[DFT-PBEsol] TiNH (F-43m), on the lattice of ZrNH: lowest optical phonon at the zone centre (negative if imaginary) = -340.4 cm⁻¹